DFT results

NaCuMn2Se3 in No. 63 was studied in DFT-r2SCAN, where its gain of the lowest order found, collinear or not, over the try's own equals 9.5 meV per magnetic atom, its gain of a non-collinear order with the crystal held equals 8.5 meV per magnetic atom, its angle between the nearest spins that lie on no one line equals 120 °, its gain of a non-collinear order over the lowest collinear one equals 9.3 meV per magnetic atom, its gain of a non-coplanar order over the lowest flat or collinear one equals 0.0 meV per magnetic atom and its lead of the lowest order, collinear or not, over parallel spins equals 99 meV per magnetic atom.

Within DFT-r2SCAN, CsAg2Fe3F12 in No. 1 is found to have a gain of the lowest order found, collinear or not, over the try's own of 10.3 meV per magnetic atom, a gain of a non-collinear order with the crystal held of 9.1 meV per magnetic atom, an angle between the nearest spins that lie on no one line of 125 °, a gain of a non-collinear order over the lowest collinear one of 10.3 meV per magnetic atom, a gain of a non-coplanar order over the lowest flat or collinear one of 0.0 meV per magnetic atom and a lead of the lowest order, collinear or not, over parallel spins of 90 meV per magnetic atom.